DFT results

| Formula | Symmetry | System | Functional | Result |
|---|---|---|---|---|
| monoclinic HgZn₂Se₃ | #9 | absolute temperature 300 K | r2SCAN+rVV10 | lattice thermal conductivity 1.4 W/(m K); monoisotopic lattice thermal conductivity 1.5 W/(m K); lattice thermal conductivity of a polycrystal with 100 nm grains 0.98 W/(m K); phonon thermal diffusivity 0.89 mm²/s; constant-volume volumetric heat capacity ρc_v 1.63 MJ/(m³ K); mode-heat-capacity-weighted average anharmonic linewidth as a percentage of frequency 3.3 |
| trirutile-type Bi₂MgO₆ | - | absolute temperature 600 K | r2SCAN | lattice thermal conductivity 5.9 W/(m K); monoisotopic lattice thermal conductivity 5.9 W/(m K); lattice thermal conductivity of a polycrystal with 100 nm grains 4.1 W/(m K); phonon thermal diffusivity 1.9 mm²/s; constant-volume volumetric heat capacity ρc_v 3.04 MJ/(m³ K); mode-heat-capacity-weighted average anharmonic linewidth as a percentage of frequency 3.0 |
| tetragonal Ga₂Se₅ | #87 | absolute temperature 300 K | r2SCAN+rVV10 | lattice thermal conductivity κL in the a direction 2.9 W/(m K); κ_lat (b axis) 2.9 W/(m K); κL along c 5.2 W/(m K) |
| BiIrTe | P213 | at 300 K | r2SCAN | lattice thermal conductivity 12 W/(m K); monoisotopic lattice thermal conductivity 12 W/(m K); lattice thermal conductivity of a polycrystal with 100 nm grains 6.0 W/(m K); phonon thermal diffusivity 7.2 mm²/s; constant-volume volumetric heat capacity ρc_v 1.69 MJ/(m³ K); mode-heat-capacity-weighted average anharmonic linewidth as a percentage of frequency 0.27 |